Q: What does HSE06 + spin-orbit coupling give for electrons in GeF2 in P212121?
A: The S (900 K, doping 1e+18 cm⁻³) is -732 μV K⁻¹, the S (900 K, doping 1e+19 cm⁻³) is -534 μV K⁻¹, the S (900 K, doping 1e+20 cm⁻³) is -339 μV K⁻¹ and the S (900 K, doping 1e+21 cm⁻³) is -166 μV K⁻¹.

Task: estimate the r2SCAN + spin-orbit coupling result for hole transport in Ag2SiP2 in I-42d, #122 (remark: The undoped crystal's own electrons and holes change the coefficient by 10 μV/K or more up to 10¹⁸ per cm³ at 600 K and up to 10¹⁹ at 900 K, and the second set's often at heavier doping and lower temperature too. Those values, of which some even have their sign reversed, hang on the gap, and on giving electrons and holes the same relaxation time. r2SCAN usually makes a gap too narrow. HSE06 gives these bands a gap of 0.62 eV).
Answer: S (900 K, doping 1e+18 cm⁻³) -32 μV K⁻¹, S (900 K, doping 1e+19 cm⁻³) 232 μV K⁻¹, S (900 K, doping 1e+20 cm⁻³) 167 μV K⁻¹ and S (900 K, doping 1e+21 cm⁻³) 110 μV K⁻¹

Task: estimate the HSE06 + spin-orbit coupling result for hole transport in SrTaF7 in P2_1/m, #11 (remark: The holes are so heavy that they may hop rather than move in bands, which the calculation assumes).
Answer: S (900 K, doping 1e+18 cm⁻³) 857 μV K⁻¹, S (900 K, doping 1e+19 cm⁻³) 659 μV K⁻¹, S (900 K, doping 1e+20 cm⁻³) 461 μV K⁻¹ and S (900 K, doping 1e+21 cm⁻³) 265 μV K⁻¹

Q: What does r2SCAN + spin-orbit coupling give for hole transport in takedaite (Ca3(BO3)2)?
A: The S (900 K, doping 1e+18 cm⁻³) is 780 μV K⁻¹, the S (900 K, doping 1e+19 cm⁻³) is 581 μV K⁻¹, the S (900 K, doping 1e+20 cm⁻³) is 383 μV K⁻¹ and the S (900 K, doping 1e+21 cm⁻³) is 188 μV K⁻¹.

Q: What does r2SCAN + spin-orbit coupling give for electrons in Cd2SnSiAs4 in I-4 (remark: The undoped crystal's own electrons and holes change the coefficient by 10 μV/K or more up to 10¹⁸ per cm³ at 900 K, and the second set's often at heavier doping and lower temperature too. Those values hang on the gap, and on giving electrons and holes the same relaxation time. r2SCAN usually makes a gap too narrow. HSE06 gives these bands a gap of 0.89 eV)?
A: The S (900 K, doping 1e+18 cm⁻³) is -245 μV K⁻¹ and the S (900 K, doping 1e+19 cm⁻³) is -128 μV K⁻¹.

Q: What does HSE06 + spin-orbit coupling give for conduction-band electrons in cubic double perovskite Ba2ScTaO6?
A: The S (900 K, doping 1e+18 cm⁻³) is -715 μV K⁻¹, the S (900 K, doping 1e+19 cm⁻³) is -517 μV K⁻¹, the S (900 K, doping 1e+20 cm⁻³) is -323 μV K⁻¹ and the S (900 K, doping 1e+21 cm⁻³) is -153 μV K⁻¹.

Task: estimate the HSE06 + spin-orbit coupling result for holes in Cu2ZrTe3 in C2/m.
Answer: S (900 K, doping 1e+18 cm⁻³) 21 μV K⁻¹, S (900 K, doping 1e+19 cm⁻³) 65 μV K⁻¹, S (900 K, doping 1e+20 cm⁻³) 143 μV K⁻¹ and S (900 K, doping 1e+21 cm⁻³) 67 μV K⁻¹

Q: What does HSE06 + spin-orbit coupling give for hole transport in Re4Si7 in Cm, #8?
A: The S (900 K, doping 1e+18 cm⁻³) is 19 μV K⁻¹, the S (900 K, doping 1e+19 cm⁻³) is 97 μV K⁻¹, the S (900 K, doping 1e+20 cm⁻³) is 178 μV K⁻¹ and the S (900 K, doping 1e+21 cm⁻³) is 53 μV K⁻¹.